Simulation summary

Al₄CO₄ (aluminum tetraoxycarbide) in Cmc2₁, No. 36, uniaxially strained by +0.5% along [001] by DFT-r2SCAN => maximum first-shell C–neighbour separation r_max 1.955 Å, strain averaged over the two transverse directions -0.145 %